Task: estimate the HSE12s result for ZrU₃S₄Se₄ (Pm, monoclinic) (remark: another spin order may be lower).
Answer: magnetic moment 6.0 μB per formula unit